compound & space group & theory & film k at 365 nm & film refractive index at 365 nm \\
\hline
ZnTi$_3$N$_2$ & P6$_3$/mmc & r2SCAN, with independent particles & 2.40 & 1.60 \\
Ti$_3$Ge & I-4 & r2SCAN, with independent particles & 2.51 & 2.69 \\
Fe$_3$Pt$_4$Ga & P4/mmm & r2SCAN, with independent particles & 2.89 & 2.41 \\